DFT-r2SCAN gives the (116) face of ScFe2Si2 (scandium iron silicide) in I4/mmm a WF of 4.32 eV.